{"formula": "ε-NTa", "sg": "P6̄2m, hexagonal", "xc": "r2SCAN meta-GGA", "unit cell volume [Å³]": 68.16, "number of formula units Z": 3}
{"formula": "L12 Au₃Pt", "sg": "Pm3̄m, cubic", "xc": "PET-OMAD-S (machine-learned potential)", "cell volume V [Å³]": 65.49, "number of atoms in the cell": 4, "volume per atom [Å³]": 16.37}
{"formula": "triclinic Bi₈La₁₀O₂₇", "sg": "P1, triclinic", "xc": "r2SCAN meta-GGA", "volume of the conventional unit cell [Å³]": 817.7, "number of atoms in the cell": 45}
{"formula": "cubic Ba₃Cs", "sg": "Fm3̄m, cubic", "xc": "DFT (PBE)", "cell volume V [Å³]": 970.0, "number of formula units Z": 4}
{"formula": "Hf2Sn2O", "sg": "P-3m1", "xc": "TPSS", "volume of the unit cell (5 atoms) [Å³]": 98.32}
{"formula": "rhombohedral BCl₂CsO₃Zn₂", "sg": "R32, rhombohedral", "xc": "SevenNet-0 (machine-learned potential)", "cell volume V (hexagonal axes, 27 atoms) [Å³]": 647.5}
{"formula": "orthorhombic Al₃Ge₂Mn₃Si", "sg": "Amm2, orthorhombic", "xc": "MACE-MPA-0 (machine-learned potential)", "volume of the conventional unit cell [Å³]": 454.4, "number of formula units Z": 4, "volume per atom [Å³]": 12.62}
{"formula": "Sb", "sg": "Cmce", "xc": "DFT-LDA", "conventional cell volume (8 atoms) [Å³]": 234.7, "volume per atom [Å³]": 29.34}
{"formula": "orthorhombic O₄TaTi", "sg": "Cmmm, orthorhombic", "xc": "DFT-LDA", "volume of the unit cell [Å³]": 129.5, "number of atoms in the cell": 12, "volume per atom [Å³]": 10.79}
{"formula": "monoclinic CCa₂Cu₂Ge₂", "sg": "C2/m, monoclinic", "xc": "DFT (PBEsol)", "unit cell volume [Å³]": 238.9, "number of atoms in the cell": 14}
{"formula": "orthorhombic Co₆FeMn", "sg": "Amm2, orthorhombic", "xc": "r2SCAN meta-GGA", "cell volume [Å³]": 181.8, "number of formula units Z": 2}
{"formula": "rhombohedral InNiSb", "sg": "R3̄m, rhombohedral", "xc": "r2SCAN meta-GGA", "unit cell volume (hexagonal axes, 18 atoms) [Å³]": 362.7}
{"formula": "orthorhombic Bi₂Ru", "sg": "Pnnm, orthorhombic", "xc": "HSE06 hybrid DFT", "unit cell volume [Å³]": 140.8, "number of formula units Z": 2}
{"formula": "TlCd2O2(BO3)", "sg": "Pbam", "xc": "r2SCAN meta-GGA", "unit cell volume (36 atoms) [Å³]": 461.2}
{"formula": "tetragonal BiMg₄RbSb₂", "sg": "P4/mmm, tetragonal", "xc": "r2SCAN+rVV10", "cell volume [Å³]": 251.0, "number of formula units Z": 1}
{"formula": "tetragonal La₂MgY", "sg": "I4̄m2, tetragonal", "xc": "PET-MAD-S 1.6 (machine-learned potential)", "cell volume V [Å³]": 255.1, "number of formula units Z": 2}
{"formula": "Au2In", "sg": "C2/m", "xc": "r2SCAN meta-GGA", "volume of the unit cell (12 atoms) [Å³]": 233.7, "volume per atom [Å³]": 19.48}
{"formula": "Hg2Zn3S2Te3", "sg": "R3m", "xc": "Stillinger-Weber (force field)", "conventional cell volume (hexagonal axes, 30 atoms) [Å³]": 801.0, "volume per atom [Å³]": 26.70}
{"formula": "hexagonal BeNaSb", "sg": "P6₃/mmc, hexagonal", "xc": "DFT (PBEsol)", "unit cell volume (6 atoms) [Å³]": 136.1}
{"formula": "rhombohedral OTl₂", "sg": "R3̄m, rhombohedral", "xc": "rev-vdW-DF2", "cell volume V (hexagonal axes) [Å³]": 419.7, "number of atoms in the cell": 18}
{"formula": "orthorhombic K₂MnO₃", "sg": "Cmcm, orthorhombic", "xc": "r2SCAN meta-GGA", "conventional cell volume [Å³]": 361.9, "number of atoms in the cell": 24}
{"formula": "La4AsO2", "sg": "Cmcm", "xc": "r2SCAN+rVV10", "unit cell volume [Å³]": 622.4, "number of atoms in the cell": 28}
{"formula": "rhombohedral N₂SrTh", "sg": "R3̄m, rhombohedral", "xc": "r2SCAN meta-GGA", "unit cell volume (hexagonal axes) [Å³]": 219.5, "number of formula units Z": 3}
{"formula": "tetragonal Ag₂AsLiO₄", "sg": "I4̄2m, tetragonal", "xc": "DFT (PBE)", "cell volume V (Z = 2) [Å³]": 221.2}